Calculated properties

Within PBE, ZrSiGe2 (R3m) is found to have a cell volume (hexagonal axes) of 302.9 Å³, a number of formula units Z of 3 and a volume per atom of 25.24 Å³.